When GaPSZn (R3m, #160) is calculated with DFT (r2SCAN), the lattice thermal conductivity along a at 300 K by the Boltzmann equation in r2SCAN is 30.35 W/(m K), the lattice thermal conductivity along b at 300 K by the Boltzmann equation in r2SCAN is 30.35 W/(m K), the lattice thermal conductivity along c at 300 K by the Boltzmann equation in r2SCAN is 33.02 W/(m K), the free path beyond which half of the heat is carried at 300 K by the Boltzmann equation in r2SCAN is 415.2 nm, the mean lattice thermal conductivity with one isotope of each element at 300 K by the Boltzmann equation in r2SCAN is 32.67 W/(m K) and the share of the heat-carrying phonons' scattering that is by four-phonon collisions at 300 K by the Boltzmann equation in r2SCAN is 10.0 %.
When CdMg$_{2}$Se$_{3}$ (Cc, #9) is calculated with r2SCAN+rVV10, the lattice thermal conductivity along a at 300 K by the Boltzmann equation in r2SCAN is 5.64 W/(m K), the lattice thermal conductivity along b at 300 K by the Boltzmann equation in r2SCAN is 4.95 W/(m K), the lattice thermal conductivity along c at 300 K by the Boltzmann equation in r2SCAN is 5.48 W/(m K), the free path beyond which half of the heat is carried at 300 K by the Boltzmann equation in r2SCAN is 122.0 nm, the mean lattice thermal conductivity with one isotope of each element at 300 K by the Boltzmann equation in r2SCAN is 5.43 W/(m K) and the share of the heat-carrying phonons' scattering that is by four-phonon collisions in r2SCAN with dispersion forces at 300 K is 16.1 %.